{"formula": "ordered MoSi0.5Ge0.5", "sg": "Cmmm", "xc": "LDA", "volume of the conventional unit cell (8 atoms) [Å³]": 116.1}
{"formula": "LaRu2Si2", "sg": "I4/mmm", "xc": "PBEsol", "unit cell volume (10 atoms) [Å³]": 173.7}